At the r2SCAN+U level, CaMn(CO3)2 [R-3] shows a conventional cell volume (hexagonal axes, Z = 3) of 337.5 Å³.

At the PBE level, TaW [#74] shows a conventional cell volume of 136.7 Å³ and a number of formula units Z of 4.

According to r2SCAN, S$_{9}$Sc$_{8}$Si$_{2}$Th [#12] has a conventional cell volume of 845.2 Å³ and a number of formula units Z of 2.

At the HSE06 level, silver nickelate [#12] shows a conventional cell volume (Z = 2) of 85.14 Å³.

At the PBEsol level, Cu$_{4}$RuTi [#216] shows a conventional cell volume of 295.3 Å³, a number of atoms in the cell of 24 and a volume per atom of 12.30 Å³.

At the r2SCAN level, PbPd3O6 [Cmmm] shows a conventional cell volume of 245.4 Å³, a number of formula units Z of 2 and a volume per atom of 12.27 Å³.

According to r2SCAN, Tc2Ge [I4/mmm] has a conventional cell volume of 83.52 Å³ and a number of atoms in the cell of 6.

According to optB88-vdW, beta-MoNi$_{4}$ has a conventional cell volume of 116.4 Å³ and a number of formula units Z of 2.

At the PBEsol level, AlGa$_{2}$InP$_{4}$ [#8] shows a conventional cell volume of 343.0 Å³ and a number of atoms in the cell of 16.

According to r2SCAN+rVV10, kröhnkite-type Na$_{2}$Cd(SO$_{4}$)$_{2}$·2H$_{2}$O has a conventional cell volume (Z = 2) of 396.7 Å³.

According to r2SCAN+rVV10, AsCdInS [#160] has a conventional cell volume (hexagonal axes) of 319.8 Å³, a number of formula units Z of 3 and a volume per atom of 26.65 Å³.

At the HSE06 level, AgO$_{2}$Sr [#123] shows a conventional cell volume (4 atoms) of 59.45 Å³.